Simulation summary

r2SCAN predicts that the (111) surface of Ni2GaO4 (Fd-3m) (ending in Ga over 4 O) has a work function of 5.93 eV.

r2SCAN gives Ac1 O2 Se1 Y1 (P4mm, tetragonal) (T = 600 K) a median speed (heat carriers along the worst direction) of 1.8 km/s and a median lifetime (heat carriers along the worst direction) of 31 ps.

HSE06 gives ordered Hg₀.₂₅Zn₀.₇₅S₀.₂₅Te₀.₇₅ (Amm2, orthorhombic) a formation energy of -0.55 eV/atom.

r2SCAN predicts that Bi2 Mg1 O6 Ti1 (R3, rhombohedral) has a bulk modulus of 100 GPa.

HSE06 + spin-orbit coupling predicts that mobile holes (h⁺) in As1 Ru1 V1 (F4̄3m, cubic) has a Seebeck coefficient at 900 K (doping 1e+18 per cm³) of 443 μV/K, a Seebeck coefficient at 900 K (doping 1e+19 per cm³) of 565 μV/K, a Seebeck coefficient at 900 K (doping 1e+20 per cm³) of 374 μV/K and a Seebeck coefficient at 900 K (doping 1e+21 per cm³) of 189 μV/K.

r2SCAN predicts that VCo2B4 (Immm) has a permittivity at 633 nm (ε1) of 3.8 and a permittivity at 633 nm (ε2) of 29.

HSE06 gives C interstitial migration in bixbyite Sc₂O₃ (4+ charge state) a migration barrier (in all three dimensions) of 1.98 eV.

r2SCAN predicts that the (110) surface of CoPt5Ni4 (P4/mmm) (5.7 Å film) has a density of states within about 0.2 eV of the Fermi level of 0.928 states/eV per atom, a spin polarisation near the Fermi level of -66.57 % and a largest spin moment on one atom of 2.295 μB.

r2SCAN predicts that P1 Ti3 (P4₂/n, tetragonal) (remark: metallic, and in good metals electrons carry most of the heat) has a bulk over shear modulus of 1.72, a longitudinal sound speed of 7.51 km/s, a transverse sound speed of 4.30 km/s, a mean sound speed of 4.78 km/s, a Debye temperature of 572 K and a minimum lattice thermal conductivity of 1.5 W/(m K).

r2SCAN gives Al2 Ga3 Hf1 (Cmmm, orthorhombic) a mean Bader basin volume (Hf) of 15.5 Å³, a mean Bader basin volume (Ga) of 19.2 Å³ and a mean Bader basin volume (Al) of 13.6 Å³.

r2SCAN+rVV10 gives a Sn(100)/W-terminated tungsten carbide-type WC(0001) stack a work of separation of 3.09 J/m², a work of adhesion (at most twice the metal's surface energy) of 1.19 J/m², a contact angle of 0 degrees and a spacing of 2.38 Å.

r2SCAN+rVV10 predicts that α-Po has an absorption of a small sphere in water (400 to 700 nm) of 1.4 μm²/μm³ and an absorption of a small sphere in water (700 to 1350 nm) of 0.21 μm²/μm³.

r2SCAN+rVV10 gives Cl8 Na3 Os1 (C222, orthorhombic) a distance to the next valence band of its spin of 0.00 eV.

r2SCAN+rVV10 predicts that Cl3 Gd2 (C2/m, monoclinic) (T = 300 K) has a lattice thermal conductivity of 3.5 W/(m K), an isotopically pure lattice thermal conductivity of 3.6 W/(m K), a lattice thermal conductivity in 100 nm grains of 2.4 W/(m K), a lattice thermal diffusivity of 2.4 mm²/s, an isochoric heat capacity of 1.49 MJ/(m³ K) and a heat capacity weighted anharmonic linewidth percent of frequency of 1.3.

HISS gives the B4 Mn2 Mo1(100) surface (Immm, orthorhombic) (6.0 Å thick) a density of states within about 0.2 eV of the Fermi level of 0.219 states/eV per atom, a spin polarisation near the Fermi level of -4.91 % and a largest spin moment on one atom of 3.529 μB.

PBEsol predicts that Ba2Fe2Rh2As3P (C2) has a volume of 19.5 Å³/atom.

r2SCAN+U predicts that Cr1 O6 Sc3 (R3̄, rhombohedral) has a field gradient Vzz (Sc) of -3.13 ×10²¹ V/m², a field gradient's asymmetry (Sc) of 0.55, a quadrupole coupling size (Sc) of 16.6 MHz and a highest NQR line (Sc) of 3.45 MHz.

r2SCAN+rVV10 shifted to the HSE06 gap predicts that C₈H₈N₈S₂Zn (P1̄, triclinic) has an onset of direct absorption at 1 per μm of 4.84 eV, a computed onset above band gap of 0.05 eV, an onset of direct absorption at 10 per μm of 5.03 eV, a direct absorption at 589 nm of 0.00 per μm and an efficiency of an ideal solar cell 0.5 μm thick by direct absorption of 0.0 %.

r2SCAN gives Ir3Ge2 (Cmcm) a root-mean-square Fermi velocity of 5.04 10⁵ m/s, a plasma frequency along a of 5.47 eV, a plasma frequency along b of 2.35 eV and a plasma frequency along c of 2.06 eV.

HSE06 predicts that Ge in place of Si at the interface of SiO2 on Si(001), graded model (1.69×10¹⁴ per cm²) (remark: energies inside the oxide are probably several eV too high; an idealized interface; this method failed its lab check) has an energy relative to the main interface site (in place of Si, in the interior of Si) of 0.07 eV, an energy relative to the main interface site (in place of Si, in the second atomic layer of Si) of 0.00 eV and an energy relative to the main interface site (in place of Si, in the interior of SiO2) of 3.82 eV.

r2SCAN+U gives Cl12 Cs3 Pu4 (Im3̄, cubic) a computed band gap of 0.00 eV.

r2SCAN+rVV10 predicts that Ti3VTe8 (R-3m) has a nearest neighbours (V–Te) of 2.75 Å and a nearest neighbours (Ti–Te) of 2.76 Å.

r2SCAN gives the 99Ru Mössbauer spectrum of Ge4 Ru2 Y3 (C2/m, monoclinic) an isomer shift against Ru metal (Ru) of -0.40 mm/s, a quadrupole coupling (Ru) of 0.36 mm/s, a field gradient Vzz (Ru) of 4.62 ×10²¹ V/m² and a field gradient's asymmetry (Ru) of 0.28.

r2SCAN + spin-orbit coupling predicts that ordered Ba₀.₅Sr₀.₅WO₄ (I4̄m2, tetragonal) has a valence spin splitting of 0.00 meV and a conduction spin splitting of 0.00 meV.

r2SCAN predicts that O12 Rb2 Sn1 W3 (C2, monoclinic) has a formation energy of -2.30 eV/atom.

r2SCAN gives C1 Se1 Y2 (P6₃/mmc, hexagonal) a formation energy of -1.40 eV/atom.

MACE-MPA-0 (machine-learned potential) gives Mg1 Pt2 (Fd3̄m, cubic) (keeping the MgNi₂ lattice) a longitudinal speed of sound in a polycrystal of 6.765 km/s, a transverse speed of sound in a polycrystal of 3.044 km/s and an elastic Debye temperature of 433.0 K.

r2SCAN+rVV10 shifted to the HSE06 gap gives Ge1 Hg1 K2 Se4 (I4̄2m, tetragonal) a refractive index at long wavelengths of 2.43, an electronic permittivity of 5.92, a refractive index at 589 nm of 2.65, a birefringence at long wavelengths of 0.293, a birefringence at 589 nm of 0.346 and an onset of direct absorption at 1 per μm of 2.78 eV.

PBEsol gives Mg1 Se1 Te2 Zn2 (P3m1, trigonal) (uniaxial strain ε = +3.6% along [0001]) (remark: without LO-TO splitting) a highest zone-center phonon of 295 cm-1.

r2SCAN + spin-orbit coupling gives alpha-GeTe (remark: The undoped crystal's own electrons and holes change the coefficient by 10 μV/K or more up to 10¹⁸ per cm³ at 600 K and up to 10¹⁹ at 900 K, and the second set's often at heavier doping and lower temperature too. Those values hang on the gap, and on giving electrons and holes the same relaxation time. r2SCAN usually makes a gap too narrow. HSE06 gives these bands a gap of 0.61 eV) a undoped Seebeck coefficient with scattering by density of states (300 K) of -312 μV/K, a undoped Seebeck coefficient with scattering by density of states (600 K) of -98 μV/K and a undoped Seebeck coefficient with scattering by density of states (900 K) of -8 μV/K.

PBEsol gives Ac1 O6 Sc1 Te1 (P312, trigonal) (uniaxial strain ε = +2% along [0001]) a lowest optical phonon at the zone centre (negative if imaginary) of 96.90 cm⁻¹.

r2SCAN+rVV10 predicts that C₁₂H₁₁ClN₄O (P1̄, triclinic) has a field gradient Vzz (O) of -17.2 ×10²¹ V/m², a field gradient's asymmetry (O) of 0.11, a quadrupole coupling size (O) of 10.6 MHz, a highest NQR line (O) of 3.18 MHz, a field gradient Vzz (Cl) of 34.0 ×10²¹ V/m² and a field gradient's asymmetry (Cl) of 0.17.